First-principles data

At the DFT-r2SCAN level, Nb [Im-3m] shows a mean Bader basin volume (Nb) of 18.0 Å³.

According to DFT-r2SCAN, PdAgZn<sub>14</sub> [P4/mmm] has a mean Bader basin volume (Pd) of 18.0 Å³, a mean Bader basin volume (Ag) of 17.5 Å³ and a mean Bader basin volume (Zn) of 13.7 Å³.

According to DFT-r2SCAN, Hf4RhGa [I422] has a mean Bader basin volume (Hf) of 18.3 Å³, a mean Bader basin volume (Rh) of 22.6 Å³ and a mean Bader basin volume (Ga) of 19.8 Å³.

At the r2SCAN+U+rVV10 level, Na<sub>3</sub>MoCl<sub>6</sub> [P-31c] shows a mean Bader basin volume (Na) of 9.2 Å³, a mean Bader basin volume (Mo) of 14.1 Å³ and a mean Bader basin volume (Cl) of 33.1 Å³.

According to DFT-r2SCAN, CaHf(PO<sub>4</sub>)<sub>2</sub> [C2/m] has a mean Bader basin volume (Ca) of 12.7 Å³, a mean Bader basin volume (Hf) of 9.9 Å³, a mean Bader basin volume (P) of 2.8 Å³ and a mean Bader basin volume (O) of 15.9 Å³.

According to DFT-r2SCAN, Pt<sub>5</sub>InSi [P4/mmm] has a mean Bader basin volume (Pt) of 18.2 Å³, a mean Bader basin volume (In) of 12.9 Å³ and a mean Bader basin volume (Si) of 7.3 Å³.

According to DFT-r2SCAN, Ca<sub>2</sub>Mg<sub>2</sub>GeSi [P-6m2] has a mean Bader basin volume (Ca) of 15.0 Å³, a mean Bader basin volume (Mg) of 8.2 Å³, a mean Bader basin volume (Ge) of 46.1 Å³ and a mean Bader basin volume (Si) of 46.2 Å³.

According to DFT-r2SCAN, HgCd2 [I4/mmm] has a mean Bader basin volume (Hg) of 25.9 Å³ and a mean Bader basin volume (Cd) of 21.3 Å³.

At the DFT-r2SCAN level, Y<sub>6</sub>Au<sub>2</sub>C [P2<sub>1</sub>/c] shows a mean Bader basin volume (Y) of 19.3 Å³, a mean Bader basin volume (Au) of 43.6 Å³ and a mean Bader basin volume (C) of 19.8 Å³.

At the DFT-r2SCAN level, Mn<sub>2</sub>Rh<sub>3</sub>Sn [Cmmm] shows a mean Bader basin volume (Mn) of 10.7 Å³, a mean Bader basin volume (Rh) of 17.7 Å³ and a mean Bader basin volume (Sn) of 14.9 Å³.

At the r2SCAN+rVV10 level, Rb<sub>2</sub>Ce<sub>2</sub>MgS<sub>6</sub> [C2/m] shows a mean Bader basin volume (Rb) of 28.5 Å³, a mean Bader basin volume (Ce) of 18.4 Å³, a mean Bader basin volume (Mg) of 6.1 Å³ and a mean Bader basin volume (S) of 34.0 Å³.

According to DFT-r2SCAN, MgNiP [Pnma] has a mean Bader basin volume (Mg) of 5.4 Å³, a mean Bader basin volume (Ni) of 13.6 Å³ and a mean Bader basin volume (P) of 21.3 Å³.

According to DFT-r2SCAN, Zr2TiIr2In3 [Amm2] has a mean Bader basin volume (Zr) of 14.0 Å³, a mean Bader basin volume (Ti) of 10.8 Å³, a mean Bader basin volume (Ir) of 24.1 Å³ and a mean Bader basin volume (In) of 22.6 Å³.

According to DFT-r2SCAN, NaAg2AsO4 [I-42m] has a mean Bader basin volume (Na) of 8.8 Å³, a mean Bader basin volume (Ag) of 21.8 Å³, a mean Bader basin volume (As) of 7.9 Å³ and a mean Bader basin volume (O) of 15.0 Å³.

At the DFT-r2SCAN level, ScZr4Ti [P-1] shows a mean Bader basin volume (Sc) of 14.5 Å³, a mean Bader basin volume (Zr) of 25.6 Å³ and a mean Bader basin volume (Ti) of 18.8 Å³.

According to DFT-r2SCAN, Ba4Ru3O10 [Cmce] has a mean Bader basin volume (Ba) of 22.8 Å³, a mean Bader basin volume (Ru) of 10.4 Å³ and a mean Bader basin volume (O) of 12.9 Å³.